Compound & Symmetry & Functional & Net moment [μB/formula unit] \\
\hline
K3CrGe2O7 & C2/c & r2SCAN meta-GGA & 0.00 \\
Sc3GaO6 & Ia-3 & r2SCAN meta-GGA & 0.00 \\